DFT results

At the DFT (r2SCAN) level, GaBiO3 (space group #8) shows a volume of the conventional unit cell of 130.2 Å³ and a number of formula units Z of 2.